Simulation summary

Crystal	Space group	Case	Theory	Remark	Result
Ba4P2O	Cmce	holes	HSE06 + spin-orbit coupling	-	Seebeck coefficient at 900 K (doping 1e+18 per cm³) 749 μV/K; Seebeck coefficient at 900 K (doping 1e+19 per cm³) 552 μV/K; Seebeck coefficient at 900 K (doping 1e+20 per cm³) 355 μV/K; Seebeck coefficient at 900 K (doping 1e+21 per cm³) 168 μV/K
Ca2Nb2O7	C2/m	electrons	HSE06 + spin-orbit coupling	-	Seebeck coefficient at 900 K (doping 1e+18 per cm³) -809 μV/K; Seebeck coefficient at 900 K (doping 1e+19 per cm³) -611 μV/K; Seebeck coefficient at 900 K (doping 1e+20 per cm³) -412 μV/K; Seebeck coefficient at 900 K (doping 1e+21 per cm³) -212 μV/K
Sr₆HfO₈	Fm3̄m, #225	holes	r2SCAN + spin-orbit coupling	-	Seebeck coefficient at 900 K (doping 1e+18 per cm³) 888 μV/K; Seebeck coefficient at 900 K (doping 1e+19 per cm³) 690 μV/K; Seebeck coefficient at 900 K (doping 1e+20 per cm³) 492 μV/K; Seebeck coefficient at 900 K (doping 1e+21 per cm³) 294 μV/K
Sn₆SiO₈	F4̄3m, #216	electrons in the conduction band	HSE06 + spin-orbit coupling	-	Seebeck coefficient at 900 K (doping 1e+18 per cm³) -657 μV/K; Seebeck coefficient at 900 K (doping 1e+19 per cm³) -459 μV/K; Seebeck coefficient at 900 K (doping 1e+20 per cm³) -264 μV/K; Seebeck coefficient at 900 K (doping 1e+21 per cm³) -89 μV/K
ScGaAl₂O₆	C2/c, #15	holes	r2SCAN + spin-orbit coupling	-	Seebeck coefficient at 900 K (doping 1e+18 per cm³) 799 μV/K; Seebeck coefficient at 900 K (doping 1e+19 per cm³) 600 μV/K; Seebeck coefficient at 900 K (doping 1e+20 per cm³) 402 μV/K; Seebeck coefficient at 900 K (doping 1e+21 per cm³) 204 μV/K
Pb2ZrTiO6	R3m	electrons	HSE06 + spin-orbit coupling	-	Seebeck coefficient at 900 K (doping 1e+18 per cm³) -706 μV/K; Seebeck coefficient at 900 K (doping 1e+19 per cm³) -508 μV/K; Seebeck coefficient at 900 K (doping 1e+20 per cm³) -317 μV/K; Seebeck coefficient at 900 K (doping 1e+21 per cm³) -162 μV/K
cesium closo-dodecaborate (Cs₂B₁₂H₁₂)	Fm3̄, #202	holes	HSE06 + spin-orbit coupling	The holes are so heavy that they may hop rather than move in bands, which the calculation assumes	Seebeck coefficient at 900 K (doping 1e+18 per cm³) 996 μV/K; Seebeck coefficient at 900 K (doping 1e+19 per cm³) 797 μV/K; Seebeck coefficient at 900 K (doping 1e+20 per cm³) 599 μV/K; Seebeck coefficient at 900 K (doping 1e+21 per cm³) 402 μV/K
SrGaF₅	C2/c, #15	holes	r2SCAN + spin-orbit coupling	The holes are so heavy that they may hop rather than move in bands, which the calculation assumes	Seebeck coefficient at 900 K (doping 1e+18 per cm³) 906 μV/K; Seebeck coefficient at 900 K (doping 1e+19 per cm³) 708 μV/K; Seebeck coefficient at 900 K (doping 1e+20 per cm³) 510 μV/K; Seebeck coefficient at 900 K (doping 1e+21 per cm³) 311 μV/K
Bi₃O₄F	R3̄m, #166	electrons in the conduction band	r2SCAN + spin-orbit coupling	-	Seebeck coefficient at 900 K (doping 1e+18 per cm³) -773 μV/K; Seebeck coefficient at 900 K (doping 1e+19 per cm³) -574 μV/K; Seebeck coefficient at 900 K (doping 1e+20 per cm³) -376 μV/K; Seebeck coefficient at 900 K (doping 1e+21 per cm³) -180 μV/K
beta-antimony(III,V) oxide	C2/c, #15	holes	r2SCAN + spin-orbit coupling	-	Seebeck coefficient at 900 K (doping 1e+18 per cm³) 779 μV/K; Seebeck coefficient at 900 K (doping 1e+19 per cm³) 580 μV/K; Seebeck coefficient at 900 K (doping 1e+20 per cm³) 383 μV/K; Seebeck coefficient at 900 K (doping 1e+21 per cm³) 191 μV/K
GeNb2O6	C2/c	electrons	HSE06 + spin-orbit coupling	-	Seebeck coefficient at 900 K (doping 1e+18 per cm³) -787 μV/K; Seebeck coefficient at 900 K (doping 1e+19 per cm³) -588 μV/K; Seebeck coefficient at 900 K (doping 1e+20 per cm³) -391 μV/K; Seebeck coefficient at 900 K (doping 1e+21 per cm³) -196 μV/K
HfTi₂Pd₄As₄	Pm, #6	electrons in the conduction band	r2SCAN + spin-orbit coupling	The undoped crystal's own electrons and holes change the coefficient by 10 μV/K or more up to 10²¹ per cm³ at 300 K, up to 10²¹ at 600 K and up to 10²¹ at 900 K, and the second set's often at heavier doping and lower temperature too. Those values, of which some even have their sign reversed, hang on the overlap, and on giving electrons and holes the same relaxation time. r2SCAN can close a real gap. HSE06 gives these bands no gap	Seebeck coefficient at 900 K (doping 1e+18 per cm³) 27 μV/K; Seebeck coefficient at 900 K (doping 1e+19 per cm³) 27 μV/K; Seebeck coefficient at 900 K (doping 1e+20 per cm³) 22 μV/K; Seebeck coefficient at 900 K (doping 1e+21 per cm³) -13 μV/K
zirconium oxydifluoride (ZrOF₂)	Pca2₁, #29	holes	r2SCAN + spin-orbit coupling	-	Seebeck coefficient at 900 K (doping 1e+18 per cm³) 792 μV/K; Seebeck coefficient at 900 K (doping 1e+19 per cm³) 594 μV/K; Seebeck coefficient at 900 K (doping 1e+20 per cm³) 396 μV/K; Seebeck coefficient at 900 K (doping 1e+21 per cm³) 204 μV/K
Mg(BF₄)F	C2/c, #15	holes	HSE06 + spin-orbit coupling	The holes are so heavy that they may hop rather than move in bands, which the calculation assumes	Seebeck coefficient at 900 K (doping 1e+18 per cm³) 915 μV/K; Seebeck coefficient at 900 K (doping 1e+19 per cm³) 717 μV/K; Seebeck coefficient at 900 K (doping 1e+20 per cm³) 518 μV/K; Seebeck coefficient at 900 K (doping 1e+21 per cm³) 319 μV/K
LiSr₂NH₂	Pnma, #62	holes	r2SCAN + spin-orbit coupling	The holes are so heavy that they may hop rather than move in bands, which the calculation assumes	Seebeck coefficient at 900 K (doping 1e+18 per cm³) 872 μV/K; Seebeck coefficient at 900 K (doping 1e+19 per cm³) 681 μV/K; Seebeck coefficient at 900 K (doping 1e+20 per cm³) 483 μV/K; Seebeck coefficient at 900 K (doping 1e+21 per cm³) 282 μV/K
LiSmCu2P2	P-3m1	holes	r2SCAN + spin-orbit coupling	The undoped crystal's own electrons and holes change the coefficient by 10 μV/K or more up to 10²¹ per cm³ at 300 K, up to 10²¹ at 600 K and up to 10²¹ at 900 K, and the second set's often at heavier doping and lower temperature too. Those values, of which some even have their sign reversed, hang on the overlap, and on giving electrons and holes the same relaxation time. r2SCAN can close a real gap. In the DFT code and without spin-orbit coupling, HSE06 gives these bands no gap	Seebeck coefficient at 900 K (doping 1e+18 per cm³) -5 μV/K; Seebeck coefficient at 900 K (doping 1e+19 per cm³) -5 μV/K; Seebeck coefficient at 900 K (doping 1e+20 per cm³) -1 μV/K; Seebeck coefficient at 900 K (doping 1e+21 per cm³) 35 μV/K
Hg₅Te₄Se	R3m, #160	holes	HSE06 + spin-orbit coupling	-	Seebeck coefficient at 900 K (doping 1e+18 per cm³) -40 μV/K; Seebeck coefficient at 900 K (doping 1e+20 per cm³) 143 μV/K
LiGaSi2O6	C2/c	electrons	r2SCAN + spin-orbit coupling	-	Seebeck coefficient at 900 K (doping 1e+18 per cm³) -537 μV/K; Seebeck coefficient at 900 K (doping 1e+19 per cm³) -340 μV/K; Seebeck coefficient at 900 K (doping 1e+20 per cm³) -158 μV/K
ZnSnSbAs	Cc, #9	holes	r2SCAN + spin-orbit coupling	The undoped crystal's own electrons and holes change the coefficient by 10 μV/K or more up to 10¹⁸ per cm³ at 300 K, up to 10¹⁹ at 600 K and up to 10¹⁹ at 900 K, and the second set's often at heavier doping and lower temperature too. Those values, of which some even have their sign reversed, hang on the gap, and on giving electrons and holes the same relaxation time. r2SCAN usually makes a gap too narrow. HSE06 gives these bands a gap of 0.45 eV	Seebeck coefficient at 900 K (doping 1e+18 per cm³) -90 μV/K; Seebeck coefficient at 900 K (doping 1e+19 per cm³) 116 μV/K; Seebeck coefficient at 900 K (doping 1e+20 per cm³) 189 μV/K; Seebeck coefficient at 900 K (doping 1e+21 per cm³) 84 μV/K
lithium metagermanate (Li₂GeO₃)	Cmc2₁, #36	electrons in the conduction band	r2SCAN + spin-orbit coupling	-	Seebeck coefficient at 900 K (doping 1e+18 per cm³) -558 μV/K; Seebeck coefficient at 900 K (doping 1e+19 per cm³) -361 μV/K; Seebeck coefficient at 900 K (doping 1e+20 per cm³) -175 μV/K
silver(I) fluorosulfate (AgSO₃F)	P2₁, #4	holes	HSE06 + spin-orbit coupling	-	Seebeck coefficient at 900 K (doping 1e+18 per cm³) 780 μV/K; Seebeck coefficient at 900 K (doping 1e+19 per cm³) 582 μV/K; Seebeck coefficient at 900 K (doping 1e+20 per cm³) 383 μV/K; Seebeck coefficient at 900 K (doping 1e+21 per cm³) 182 μV/K
LaAuO3	Pbcm	electrons	HSE06 + spin-orbit coupling	-	Seebeck coefficient at 900 K (doping 1e+18 per cm³) -797 μV/K; Seebeck coefficient at 900 K (doping 1e+19 per cm³) -599 μV/K; Seebeck coefficient at 900 K (doping 1e+20 per cm³) -401 μV/K; Seebeck coefficient at 900 K (doping 1e+21 per cm³) -211 μV/K
mercury(II) chromate (HgCrO₄)	Cmcm, #63	holes	HSE06 + spin-orbit coupling	-	Seebeck coefficient at 900 K (doping 1e+18 per cm³) 776 μV/K; Seebeck coefficient at 900 K (doping 1e+19 per cm³) 578 μV/K; Seebeck coefficient at 900 K (doping 1e+20 per cm³) 382 μV/K; Seebeck coefficient at 900 K (doping 1e+21 per cm³) 202 μV/K
CuInSiTe4	I-4	electrons	r2SCAN + spin-orbit coupling	The undoped crystal's own electrons and holes change the coefficient by 10 μV/K or more up to 10¹⁸ per cm³ at 900 K, and the second set's often at heavier doping and lower temperature too. Those values hang on the gap, and on giving electrons and holes the same relaxation time. r2SCAN usually makes a gap too narrow. HSE06 gives these bands a gap of 1.51 eV	Seebeck coefficient at 900 K (doping 1e+18 per cm³) -664 μV/K; Seebeck coefficient at 900 K (doping 1e+19 per cm³) -497 μV/K; Seebeck coefficient at 900 K (doping 1e+20 per cm³) -303 μV/K; Seebeck coefficient at 900 K (doping 1e+21 per cm³) -136 μV/K
As₂Te₂S	R3̄m, #166	electrons in the conduction band	r2SCAN + spin-orbit coupling	The undoped crystal's own electrons and holes change the coefficient by 10 μV/K or more up to 10¹⁸ per cm³ at 600 K and up to 10¹⁹ at 900 K, and the second set's often at heavier doping and lower temperature too. Those values hang on the gap, and on giving electrons and holes the same relaxation time. r2SCAN usually makes a gap too narrow. HSE06 gives these bands a gap of 0.81 eV	Seebeck coefficient at 900 K (doping 1e+18 per cm³) -161 μV/K; Seebeck coefficient at 900 K (doping 1e+19 per cm³) -352 μV/K; Seebeck coefficient at 900 K (doping 1e+20 per cm³) -232 μV/K; Seebeck coefficient at 900 K (doping 1e+21 per cm³) -129 μV/K
LaSc(BO₃)₂	R3̄, #148	electrons in the conduction band	r2SCAN + spin-orbit coupling	The electrons are so heavy that they may hop rather than move in bands, which the calculation assumes	Seebeck coefficient at 900 K (doping 1e+18 per cm³) -919 μV/K; Seebeck coefficient at 900 K (doping 1e+19 per cm³) -721 μV/K; Seebeck coefficient at 900 K (doping 1e+20 per cm³) -523 μV/K; Seebeck coefficient at 900 K (doping 1e+21 per cm³) -324 μV/K
LaPdSbO₆	P3̄1c, #163	electrons in the conduction band	r2SCAN + spin-orbit coupling	-	Seebeck coefficient at 900 K (doping 1e+18 per cm³) -806 μV/K; Seebeck coefficient at 900 K (doping 1e+19 per cm³) -607 μV/K; Seebeck coefficient at 900 K (doping 1e+20 per cm³) -409 μV/K; Seebeck coefficient at 900 K (doping 1e+21 per cm³) -209 μV/K
lithium nitrate (LiNO₃)	R3̄c, #167	holes	r2SCAN + spin-orbit coupling	-	Seebeck coefficient at 900 K (doping 1e+18 per cm³) 914 μV/K; Seebeck coefficient at 900 K (doping 1e+19 per cm³) 716 μV/K; Seebeck coefficient at 900 K (doping 1e+20 per cm³) 517 μV/K; Seebeck coefficient at 900 K (doping 1e+21 per cm³) 318 μV/K
spinel magnesium gallium oxide	-	holes	r2SCAN + spin-orbit coupling	-	Seebeck coefficient at 900 K (doping 1e+18 per cm³) 924 μV/K; Seebeck coefficient at 900 K (doping 1e+19 per cm³) 726 μV/K; Seebeck coefficient at 900 K (doping 1e+20 per cm³) 528 μV/K; Seebeck coefficient at 900 K (doping 1e+21 per cm³) 329 μV/K
Ga7AlO12	P-1	holes	r2SCAN + spin-orbit coupling	-	Seebeck coefficient at 900 K (doping 1e+18 per cm³) 835 μV/K; Seebeck coefficient at 900 K (doping 1e+19 per cm³) 636 μV/K; Seebeck coefficient at 900 K (doping 1e+20 per cm³) 438 μV/K; Seebeck coefficient at 900 K (doping 1e+21 per cm³) 241 μV/K
wurtz-stannite Cu₂HgSiSe₄	-	holes	HSE06 + spin-orbit coupling	-	Seebeck coefficient at 900 K (doping 1e+18 per cm³) 660 μV/K; Seebeck coefficient at 900 K (doping 1e+19 per cm³) 490 μV/K; Seebeck coefficient at 900 K (doping 1e+20 per cm³) 299 μV/K; Seebeck coefficient at 900 K (doping 1e+21 per cm³) 136 μV/K
BaSrOTe	P4/nmm, #129	electrons in the conduction band	r2SCAN + spin-orbit coupling	-	Seebeck coefficient at 900 K (doping 1e+18 per cm³) -534 μV/K; Seebeck coefficient at 900 K (doping 1e+19 per cm³) -337 μV/K; Seebeck coefficient at 900 K (doping 1e+20 per cm³) -154 μV/K